| formula | space group | system | theory | remark | result | measured |
|---|---|---|---|---|---|---|
| Ga4Al2As3Bi3 | P3m1 | on the lattice of Ga4Al2As3Sb3 | DFT (r2SCAN) | - | VRH shear modulus G 33.99 GPa; modulus of elasticity (Hill average) 87.34 GPa; elastic stiffness coefficient c11 119.6 GPa; elastic stiffness coefficient c12 44.06 GPa; elastic stiffness coefficient c13 37.43 GPa; elastic stiffness coefficient c33 131.8 GPa | - |
| AlAgRu3Ta3 | Pmm2 | - | PET-MAD-S 1.6 (machine-learned potential) | - | VRH shear modulus G 51.69 GPa; modulus of elasticity (Hill average) 142.1 GPa; Hill-averaged Poisson ratio 0.375; longitudinal sound speed in the polycrystalline material 4.466 km s⁻¹; polycrystalline shear wave velocity 1.999 km s⁻¹; Debye temperature ΘD from the average sound velocity 267.9 K | - |
| Zn2UP2O10 | C2/m | - | PET-OMat-S (machine-learned potential) | - | VRH shear modulus G 37.31 GPa; modulus of elasticity (Hill average) 98.38 GPa; Hill-averaged Poisson ratio 0.319; longitudinal sound speed in the polycrystalline material 5.332 km s⁻¹; polycrystalline shear wave velocity 2.752 km s⁻¹; Debye temperature ΘD from the average sound velocity 387.4 K | - |
| ZrTi3W2Si4 | Amm2 | - | PET-OMAD-S (machine-learned potential) | - | VRH shear modulus G 111.7 GPa; modulus of elasticity (Hill average) 276.5 GPa; maximum phonon frequency at Γ (simulation cell) 494.2 1/cm; alloy formation enthalpy from the P4/mbm parent compounds Ti2WSi2 and Zr2WSi2 19.66 meV/atom; Hill-averaged Poisson ratio 0.237; longitudinal sound speed in the polycrystalline material 6.400 km s⁻¹ | - |
| SNAS (Sr3Al3Si2NbO14) | - | - | CHGNet 0.3.0+D3(BJ) (machine-learned potential) | - | VRH shear modulus G 41.45 GPa; modulus of elasticity (Hill average) 108.6 GPa; elastic stiffness coefficient c11 139.3 GPa; elastic stiffness coefficient c12 61.08 GPa; elastic stiffness coefficient c13 74.19 GPa; elastic stiffness coefficient c33 167.4 GPa | - |
| V2CGe | R-3m | - | SevenNet-0 (machine-learned potential) | doubtful: the cell is unstable against strain in DFT | VRH shear modulus G 40.90 GPa; modulus of elasticity (Hill average) 113.9 GPa; elastic stiffness coefficient c11 217.6 GPa; elastic stiffness coefficient c12 142.2 GPa; elastic stiffness coefficient c13 154.1 GPa; elastic stiffness coefficient c33 253.8 GPa | - |
| Ag2Li7 | P-31m | - | MACE-MPA-0 (machine-learned potential) | - | VRH shear modulus G 8.28 GPa; modulus of elasticity (Hill average) 22.46 GPa; elastic stiffness coefficient c11 44.25 GPa; elastic stiffness coefficient c12 19.59 GPa; elastic stiffness coefficient c13 13.19 GPa; elastic stiffness coefficient c33 55.35 GPa | - |
| Mg3ZnSi4O12 | C2 | - | DFT (PBEsol) | - | VRH shear modulus G 31.23 GPa; modulus of elasticity (Hill average) 85.25 GPa; maximum phonon frequency at Γ (simulation cell) 1095 1/cm; alloy formation enthalpy from the Ibam parent compounds ZnSiO3 and MgSiO3 -2.194 meV/atom; Hill-averaged Poisson ratio 0.365; longitudinal sound speed in the polycrystalline material 7.497 km s⁻¹ | - |
| ordered TiNi2In0.5Ga0.5 | P4/mmm | - | PET-OMat-S (machine-learned potential) | - | VRH shear modulus G 38.21 GPa; modulus of elasticity (Hill average) 105.3 GPa; elastic stiffness coefficient c11 194.3 GPa; elastic stiffness coefficient c12 111.3 GPa; elastic stiffness coefficient c13 129.7 GPa; elastic stiffness coefficient c33 170.9 GPa | - |
| PtCo | Pmma | at a pressure of 20 GPa | PET-OMat-S (machine-learned potential) | - | VRH shear modulus G 125.1 GPa; modulus of elasticity (Hill average) 342.1 GPa; Hill-averaged Poisson ratio 0.368; longitudinal sound speed in the polycrystalline material 5.890 km s⁻¹; polycrystalline shear wave velocity 2.694 km s⁻¹; Debye temperature ΘD from the average sound velocity 392.2 K | PtCo (phase not stated) at ambient pressure: Young's modulus 196.13 GPa (tempered after quenching, partly ordered) |
| ordered Ta0.5Nb0.5W2 | Cmm2 | - | MACE-MPA-0 (machine-learned potential) | - | VRH shear modulus G 103.8 GPa; modulus of elasticity (Hill average) 278.6 GPa; Hill-averaged Poisson ratio 0.342; longitudinal sound speed in the polycrystalline material 5.090 km s⁻¹; polycrystalline shear wave velocity 2.496 km s⁻¹; Debye temperature ΘD from the average sound velocity 326.1 K | - |
| K3ScCl6 | R-3 | - | DFT (PBEsol) | - | VRH shear modulus G 6.65 GPa; modulus of elasticity (Hill average) 17.64 GPa; elastic stiffness coefficient c11 30.60 GPa; elastic stiffness coefficient c12 15.60 GPa; elastic stiffness coefficient c13 10.66 GPa | - |
| Rb2FeIr3As4 | C222 | - | PET-OMat-S (machine-learned potential) | - | VRH shear modulus G 30.26 GPa; modulus of elasticity (Hill average) 77.29 GPa; maximum phonon frequency at Γ (simulation cell) 287.8 1/cm; alloy formation enthalpy from the I4/mmm parent compounds RbIr2As2 and RbFe2As2 -13.58 meV/atom; Hill-averaged Poisson ratio 0.277; longitudinal sound speed in the polycrystalline material 3.500 km s⁻¹ | - |
| Ni2ZrSi | P63/mmc | - | SevenNet-l3i5 (machine-learned potential) | - | VRH shear modulus G 52.34 GPa; modulus of elasticity (Hill average) 142.5 GPa; elastic stiffness coefficient c11 260.9 GPa; elastic stiffness coefficient c12 167.2 GPa; elastic stiffness coefficient c13 119.9 GPa; elastic stiffness coefficient c33 220.6 GPa | - |
| Ni2NbSi2 | I4/mmm | - | PET-OMat-S (machine-learned potential) | - | VRH shear modulus G 76.68 GPa; modulus of elasticity (Hill average) 202.7 GPa; elastic stiffness coefficient c11 254.7 GPa; elastic stiffness coefficient c12 150.5 GPa; elastic stiffness coefficient c13 154.3 GPa; elastic stiffness coefficient c33 282.7 GPa | - |
| Al3AgCuCo | I4/mmm | - | PET-OMat-S (machine-learned potential) | - | VRH shear modulus G 47.61 GPa; modulus of elasticity (Hill average) 126.5 GPa; elastic stiffness coefficient c11 217.7 GPa; elastic stiffness coefficient c12 56.44 GPa; elastic stiffness coefficient c13 104.8 GPa; elastic stiffness coefficient c33 143.9 GPa | - |
| NiPt4Fe5 | Pmmm | - | EAM (force field) | - | VRH shear modulus G 47.34 GPa; modulus of elasticity (Hill average) 131.1 GPa; Hill-averaged Poisson ratio 0.384; longitudinal sound speed in the polycrystalline material 4.114 km s⁻¹; polycrystalline shear wave velocity 1.783 km s⁻¹; Debye temperature ΘD from the average sound velocity 258.6 K | - |
| Pd2TiZr2Si3 | Cmc21 | - | MACE-MPA-0 (machine-learned potential) | - | VRH shear modulus G 71.36 GPa; modulus of elasticity (Hill average) 184.0 GPa; Hill-averaged Poisson ratio 0.289; longitudinal sound speed in the polycrystalline material 5.985 km s⁻¹; polycrystalline shear wave velocity 3.258 km s⁻¹; Debye temperature ΘD from the average sound velocity 426.9 K | - |
| InY2P | R-3m | - | SevenNet-l3i5 (machine-learned potential) | - | VRH shear modulus G 32.12 GPa; modulus of elasticity (Hill average) 82.98 GPa; elastic stiffness coefficient c11 94.73 GPa; elastic stiffness coefficient c12 37.29 GPa; elastic stiffness coefficient c13 57.50 GPa; elastic stiffness coefficient c33 115.6 GPa | - |
| CuMo3 | Pm-3n | - | MACE-MPA-0 (machine-learned potential) | - | VRH shear modulus G 97.27 GPa; modulus of elasticity (Hill average) 262.4 GPa; elastic stiffness coefficient c11 467.4 GPa; elastic stiffness coefficient c12 200.7 GPa; elastic stiffness coefficient c44 78.60 GPa; Hill-averaged Poisson ratio 0.349 | - |
| V4Ta5Hf3 | I4mm | - | PET-OMat-S (machine-learned potential) | - | VRH shear modulus G 33.48 GPa; modulus of elasticity (Hill average) 93.41 GPa; maximum phonon frequency at Γ (simulation cell) 248.4 1/cm; alloy formation enthalpy from the P4/nmm parent compounds Ta2V and Hf2V 39.75 meV/atom; Hill-averaged Poisson ratio 0.395; longitudinal sound speed in the polycrystalline material 3.881 km s⁻¹ | - |
| V6CO2 | P-31m | - | MACE-MPA-0 (machine-learned potential) | - | VRH shear modulus G 37.02 GPa; modulus of elasticity (Hill average) 101.6 GPa; elastic stiffness coefficient c11 177.7 GPa; elastic stiffness coefficient c12 84.49 GPa; elastic stiffness coefficient c13 129.7 GPa; elastic stiffness coefficient c33 157.2 GPa | - |
| CuAg5 | P-3m1 | - | EAM (force field) | - | VRH shear modulus G 33.05 GPa; modulus of elasticity (Hill average) 90.10 GPa; elastic stiffness coefficient c11 168.3 GPa; elastic stiffness coefficient c12 87.36 GPa; elastic stiffness coefficient c13 75.40 GPa; elastic stiffness coefficient c33 172.5 GPa | - |
| Ti3Ge | Pm-3m | - | PET-MAD-S 1.6 (machine-learned potential) | - | VRH shear modulus G 28.17 GPa; modulus of elasticity (Hill average) 77.20 GPa; elastic stiffness coefficient c11 108.7 GPa; elastic stiffness coefficient c12 94.28 GPa; elastic stiffness coefficient c44 63.38 GPa; Hill-averaged Poisson ratio 0.370 | - |